First-principles data

MS0 run on BaCa2O3 [Immm] finished: unit cell volume (Z = 2) = 206.5 Å³